Simulation summary

Calculations on Ni2Pd5Cu4Au (P4/mmm) with r²SCAN yield a D$_{calc}$ of 11.41 g/cm³ and an energy of cohesion of 4.14 eV/atom.
With r²SCAN+rVV10, we obtain for rhombohedral Sc$_{2}$GeTe (R3m, no. 160) (no spin) a D$_{calc}$ of 5.15 g/cm³, an energy of cohesion of 4.86 eV/atom and an electronic density of states at the Fermi level N(E$_{F}$) of 0.166 per eV per atom.